Computed values

With r²SCAN+U, we obtain for the magnesium chromium molybdenum oxide MgCrMoO4 in Imma a cell volume (28 atoms) of 314.4 Å³ and a volume per atom of 11.23 Å³.

Calculations on FeCu3Cd10 intermetallic in P6_3/mmc with PBE yield a volume of the conventional unit cell (Z = 2) of 539.3 Å³ and a volume per atom of 19.26 Å³.

With PBEsol, we obtain for the gold boride Au2B in P6_3/mmc a conventional cell volume (Z = 2) of 84.46 Å³ and a volume per atom of 14.08 Å³.

With r²SCAN+U, we obtain for the nickel chromium oxide NiCrO4 in Cmcm a unit cell volume of 277.2 Å³ and a number of formula units Z of 4.

Calculations on V4Sb2O9 in Pbam with PBE+U yield a cell volume V (30 atoms) of 426.0 Å³ and a volume per atom of 14.20 Å³.

With r2SCAN, we obtain for the titanium technetium silicide TiTcSi in P4/nmm a volume of the conventional unit cell (6 atoms) of 90.48 Å³ and a volume per atom of 15.08 Å³.

With r2SCAN, we obtain for the potassium actinium rhodium oxide K2AcRhO5 in Immm a cell volume V (Z = 2) of 276.3 Å³.

With PBEsol, we obtain for the magnesium mercury sulfide MgHg3S4 in P-43m a unit cell volume of 197.8 Å³ and a number of formula units Z of 1.

With SevenNet-l3i5+D3(BJ) (machine-learned potential), we obtain for the potassium gold iodide K5AuI4 in I4/mmm a unit cell volume (Z = 2) of 837.9 Å³.

Calculations on eta-Hf3N2 with HSE06+D3(BJ) yield a volume of the conventional unit cell (hexagonal axes) of 202.1 Å³, a number of formula units Z of 3 and a volume per atom of 13.47 Å³.

Calculations on Ba2NbSnO6 in P4/mmm with PBEsol yield a unit-cell volume of 143.1 Å³, a number of atoms in the cell of 10 and a volume per atom of 14.31 Å³.

With PBEsol, we obtain for MnFeNi2 in P4/mmm (remark: not the ground state) a unit cell volume (Z = 1) of 42.95 Å³.

Calculations on ZrGeO4 in R-3m with LAK yield a conventional cell volume (hexagonal axes) of 184.7 Å³, a number of atoms in the cell of 18 and a volume per atom of 10.26 Å³.

Calculations on the rhodium silicide Rh2Si in Pnma with rev-vdW-DF2 yield a unit cell volume (12 atoms) of 159.1 Å³ and a volume per atom of 13.26 Å³.

With PBE, we obtain for Pb2Cd2Se2TeS in P4/mmm a volume of the conventional unit cell of 221.3 Å³ and a number of formula units Z of 1.

With r²SCAN+rVV10, we obtain for C6H14Mn2N2O10P2 in P2_1/c a unit cell volume (72 atoms) of 650.2 Å³ and a volume per atom of 9.030 Å³.

With r2SCAN, we obtain for orthorhombic Cu2CdGeS4 a volume of the conventional unit cell of 316.6 Å³ and a number of atoms in the cell of 16.

With r²SCAN+rVV10, we obtain for BaCaGa4O8 in Imm2 a unit cell volume of 385.0 Å³ and a number of atoms in the cell of 28.

With r²SCAN+U, we obtain for Cu5PdGe5O14(CO4) in P1 a volume of the conventional unit cell of 483.3 Å³ and a number of formula units Z of 1.

With PET-OMAD-S (machine-learned potential), we obtain for Ba2IrAl intermetallic in R3m a unit cell volume (hexagonal axes) of 440.0 Å³, a number of atoms in the cell of 12 and a volume per atom of 36.67 Å³.

Calculations on the lead tin selenide PbSnSe2 in P4/mmm with PET-OMAD-S (machine-learned potential) yield a unit-cell volume of 109.7 Å³ and a number of formula units Z of 1.

With LDA, we obtain for Ga4Te2SeS in P3m1 a unit cell volume (8 atoms) of 205.6 Å³ and a volume per atom of 25.70 Å³.

Calculations on the cesium potassium calcium antimonide CsKCa2Sb2 in P4mm with PBEsol yield a volume of the conventional unit cell (6 atoms) of 239.7 Å³.

Calculations on InAl(BO3)2 in R-3 with r2SCAN yield a cell volume V (hexagonal axes) of 273.6 Å³ and a number of atoms in the cell of 30.